Simulation summary

G₀W₀@r2SCAN run on orthorhombic SiNCl in Pca21 finished: theoretical minimum direct band gap (G0W0+SOC) = 8.27 eV, theoretical minimum direct gap minus fundamental gap from G0W0 with spin-orbit coupling = 0.00 eV
G₀W₀@r2SCAN (with r2SCAN's spin-orbit coupling added) run on orthorhombic Li2HfSe2S in Immm finished: theoretical minimum direct band gap (G0W0+SOC) = 2.34 eV, theoretical minimum direct gap minus fundamental gap from G0W0 with spin-orbit coupling = 0.45 eV
G₀W₀@r2SCAN run on P4S10 in P-1 finished: theoretical minimum direct band gap (G0W0+SOC) = 4.19 eV, theoretical minimum direct gap minus fundamental gap from G0W0 with spin-orbit coupling = 0.01 eV
G₀W₀@r2SCAN (with r2SCAN's spin-orbit coupling added) run on B2AsP in Pmn21 finished: theoretical minimum direct band gap (G0W0+SOC) = 2.10 eV, theoretical minimum direct gap minus fundamental gap from G0W0 with spin-orbit coupling = 0.15 eV
G₀W₀@r2SCAN (with r2SCAN's spin-orbit coupling added) run on MgZnTe2 in R3m finished: theoretical minimum direct band gap (G0W0+SOC) = 2.57 eV, theoretical minimum direct gap minus fundamental gap from G0W0 with spin-orbit coupling = 0.00 eV
G₀W₀@r2SCAN (with r2SCAN's spin-orbit coupling added) run on cubic thallium hexachlorohafnate in Fm-3m finished: theoretical minimum direct band gap (G0W0+SOC) = 6.26 eV, theoretical minimum direct gap minus fundamental gap from G0W0 with spin-orbit coupling = 0.02 eV
G₀W₀@r2SCAN (with r2SCAN's spin-orbit coupling added) run on rhombohedral Sr3P2O in R-3c finished: theoretical minimum direct band gap (G0W0+SOC) = 2.56 eV, theoretical minimum direct gap minus fundamental gap from G0W0 with spin-orbit coupling = 0.10 eV
G₀W₀@r2SCAN run on geikielite (magnesium titanium trioxide) finished: theoretical minimum direct band gap (G0W0+SOC) = 5.93 eV, theoretical minimum direct gap minus fundamental gap from G0W0 with spin-orbit coupling = 0.02 eV
G₀W₀@r2SCAN (with r2SCAN's spin-orbit coupling added) run on orthorhombic Bi2GeO5 in Cmc21 finished: theoretical minimum direct band gap (G0W0+SOC) = 4.03 eV, theoretical minimum direct gap minus fundamental gap from G0W0 with spin-orbit coupling = 0.18 eV
G₀W₀@r2SCAN (with r2SCAN's spin-orbit coupling added) run on tetragonal KTlBr4 in I4mm finished: theoretical minimum direct band gap (G0W0+SOC) = 3.49 eV, theoretical minimum direct gap minus fundamental gap from G0W0 with spin-orbit coupling = 0.13 eV
G₀W₀@r2SCAN (with r2SCAN's spin-orbit coupling added) run on AlAsO3 in R-3 finished: theoretical minimum direct band gap (G0W0+SOC) = 7.02 eV, theoretical minimum direct gap minus fundamental gap from G0W0 with spin-orbit coupling = 0.53 eV